First-principles data

| formula | symmetry | theory | result |
|---|---|---|---|
| Mg7Pt2Au2 | Imm2 | r²SCAN | first-neighbor distance r(Mg–Pt) 2.64 Å; first-neighbor distance r(Mg–Au) 2.70 Å |
| Ba6RhN2I3 | C2/m | r²SCAN+rVV10 | mean atomic volume 32.9 Å³/atom |